Calculated properties

vacant four-coordinate lattice site next to Al in HfO2 at a chemical potential offset Δμ(O) = −2 eV by VASP (PBEsol, Makov-Payne) → first-electron thermal trap depth below the CBM 1.10 eV, relaxation energy for the first trapped electron 1.21 eV, optical trap energy of the first electron 2.31 eV